DFT results

Ni2Cu3Zn4Sn (space group R3m)
functional: HSE06
unit cell volume (hexagonal axes): 400.2 Å³
number of formula units Z: 3
volume per atom: 13.34 Å³

Hf2Nb2Zn (space group I4/mmm)
functional: r2SCAN
cell volume V: 187.7 Å³
number of formula units Z: 2

MgCdS2 (space group P4/mmm)
functional: HSE06
conventional cell volume: 76.34 Å³
number of formula units Z: 1
volume per atom: 19.09 Å³

iron monoboride (space group Pnma)
functional: MACE-MPA-0 (machine-learned potential)
unit-cell volume (8 atoms): 62.46 Å³